- Zr-Rh-Zn compound Zr₄RhZn₃ (#123): r²SCAN formation energy from the elements -0.43 eV atom⁻¹
- MgGaF₅ (magnesium gallium fluoride) (#71): HSE computed smallest valence-to-conduction band separation at the same k-point 8.07 eV, computed band gap with SOC 8.07 eV
- amorphous La59Hf31Zr5Te5 oxide: r2SCAN+rVV10 (remark: a learned potential made the glass; this method failed its lab check; its conductivities tend to be low) kAF (T = 100 K) 0.407 W m⁻¹ K⁻¹, kAF (T = 150 K) 0.537 W m⁻¹ K⁻¹, kAF (T = 200 K) 0.625 W m⁻¹ K⁻¹, kAF (T = 250 K) 0.685 W m⁻¹ K⁻¹, kAF (T = 400 K) 0.772 W m⁻¹ K⁻¹, kAF (T = 500 K) 0.797 W m⁻¹ K⁻¹
- CdMn₂Br₆ (cadmium manganese bromide) (#12): r2SCAN+U+rVV10 volume per atom 27.6 Å³/atom
- monoclinic zirconium molybdate (#15), +2% strain along [100], no Poisson relaxation: r²SCAN (remark: without LO-TO splitting) highest Γ-point phonon frequency 1022 1/cm
- CoIrF₆ (cobalt iridium fluoride) (#148): r2SCAN+U and HSE06 highest polar longitudinal optical phonon frequency 648 1/cm
- Mg-Pt-Sn compound Mg₃Pt₂Sn (#26), 119Sn Mössbauer spectrum: r²SCAN δIS (Sn, rel. to CaSnO₃ or SnO₂) 1.89 mm/s, nuclear quadrupole splitting of Sn -0.61 mm/s, principal EFG component Vzz at the Sn site 7.28 ×10²¹ V/m², asymmetry parameter of the electric field gradient at Sn 0.17
- Mn-Pt-Zn compound Mn₂PtZn (#216): r²SCAN magnetisation μ0M 0.049 T, spin polarization at the Fermi level 15 %